DFT results

Co2 Nb1 (space group #164); PBE; unit-cell volume 40.95 Å³; number of formula units Z 1; volume per atom 13.65 Å³
N3 Ta2 W1 (space group #174); PET-OMAD-S (machine-learned potential); volume of the conventional unit cell (Z = 1) 66.18 Å³; volume per atom 11.03 Å³
Ge2 Pb1 Si5 (space group #156); PBEsol; volume of the unit cell 181.1 Å³; number of atoms in the cell 8; volume per atom 22.64 Å³
h-BN (space group P63/mmc); rev-vdW-DF2; unit-cell volume 35.72 Å³; number of formula units Z 2; volume per atom 8.931 Å³